Calculations on O14V2W3 in P2/c, #13 with r2SCAN+U yield a volume of the conventional unit cell (38 atoms) of 520.6 Å³.
With r2SCAN, we obtain for Al2Ga2NP3 in P3m1, #156 a unit cell volume (8 atoms) of 141.9 Å³.
With PBEsol, we obtain for AlGa3In2N6 in P3m1, #156 a unit cell volume of 150.4 Å³, a number of formula units Z of 1 and a volume per atom of 12.53 Å³.
With r2SCAN, we obtain for CrFe2O6V in R3, #146 a unit-cell volume (hexagonal axes) of 592.8 Å³ and a number of formula units Z of 6.
Calculations on CaSr4Zn in P4/mmm, #123 with r2SCAN yield a unit cell volume of 267.4 Å³ and a number of formula units Z of 1.
Calculations on Cd2GaLiS3Se in Cm, #8 with PBEsol yield a unit-cell volume of 370.2 Å³ and a number of atoms in the cell of 16.
Calculations on AgCoRu5 in R3m, #160 with PBEsol yield a conventional cell volume (hexagonal axes, Z = 3) of 282.8 Å³ and a volume per atom of 13.47 Å³.
With r2SCAN+U, we obtain for AsCu3O4 in Pmn2_1, #31 a cell volume V (Z = 2) of 189.0 Å³.